optB88-vdW run on NiRu3Hf2 [R-3m] finished: electronic DOS in a window of about ±0.2 eV centered on the Fermi energy = 1.138 states/eV per atom
PBEsol run on SnZn2AuSr [I4mm] finished: electronic DOS in a window of about ±0.2 eV centered on the Fermi energy = 0.366 states/eV per atom
PBEsol run on Cd2Ti5 [C2/m], lattice fixed to that of Ti5In2 finished: electronic DOS in a window of about ±0.2 eV centered on the Fermi energy = 1.358 states/eV per atom
AM05 run on BiScBa2N6 [P4/mmm], [110] axis strained by +2.4%, remaining dimensions unchanged finished: electronic DOS in a window of about ±0.2 eV centered on the Fermi energy = 1.099 states/eV per atom